1. Sc2HfC2 in Immm: r²SCAN unit cell volume (10 atoms) 153.3 Å³, volume per atom 15.33 Å³
2. B1 Mn2 W4 in Fd-3m: PBE unit cell volume 1509 Å³, number of atoms in the cell 112
3. cubic antiperovskite Sr₃NBi: r²SCAN unit cell volume 143.1 Å³, number of atoms in the cell 5, volume per atom 28.61 Å³
4. B1 C2 La1 Y1 in I4mm: r²SCAN unit cell volume 159.4 Å³, number of formula units Z 2
5. GeSe2 in Fdd2: LDA unit cell volume (72 atoms) 1958 Å³
6. Y3CP in Cmcm: r²SCAN unit cell volume 422.4 Å³, number of atoms in the cell 20
7. Be2 Gd1 Ir2 in I4/mmm: r²SCAN unit cell volume (Z = 2) 151.2 Å³
8. Bi1 O6 Sc1 Ti2 in R3: SevenNet-l3i5 (machine-learned potential) unit cell volume (hexagonal axes, Z = 3) 357.5 Å³
9. In1 Sr1 in Pm-3m: HSE06 unit cell volume (Z = 1) 67.12 Å³
10. Pb1 Rb2 S3 Se1 Th1 in Pm: HSE06 unit cell volume 249.5 Å³, number of formula units Z 1, volume per atom 31.19 Å³
11. Rh1 Ti1 V1 in P2/c: HSE06 unit cell volume (24 atoms) 342.3 Å³
12. Nd1 Si12 V4 in Im-3: PBE unit cell volume (Z = 2) 610.6 Å³, volume per atom 17.96 Å³
13. CdZnGe2P4 in P21212: HSE06 unit cell volume 680.3 Å³, number of formula units Z 4
14. BeZn2STeSe in C2: r²SCAN unit cell volume 516.6 Å³, number of formula units Z 4, volume per atom 21.52 Å³
15. MnCo3 in P-6m2: r²SCAN unit cell volume (4 atoms) 46.12 Å³
16. Ag3 Ba3 Pd1 in C2/m: r²SCAN unit cell volume (28 atoms) 912.5 Å³
17. Ag1 Mg2 Pt1 in Fm-3m: SCAN+rVV10 unit cell volume (Z = 4) 255.1 Å³
18. Al2 B1 Ga1 Sb4 in R3m: PBEsol unit cell volume (hexagonal axes, Z = 3) 627.2 Å³
19. C2 V1 W1 in P-6m2: r²SCAN unit cell volume (16 atoms) 156.0 Å³, volume per atom 9.750 Å³
20. Al1 S21 Si3 Y9 in R3: r²SCAN unit cell volume (hexagonal axes, Z = 6) 4286 Å³
21. Cd1 P1 Sb1 Sn1 in I2₁2₁2₁: r2SCAN+rVV10 unit cell volume (16 atoms) 471.8 Å³
22. SrNbNO2 in P4mm: PET-OMAD-S (machine-learned potential) unit cell volume 67.89 Å³, number of formula units Z 1
23. Ba2Sc2Sn2O in I4/mmm: r²SCAN unit cell volume (Z = 2) 389.2 Å³, volume per atom 27.80 Å³
24. Ge3 Sn1 in P-4m2: optB88-vdW unit cell volume 109.1 Å³, number of formula units Z 1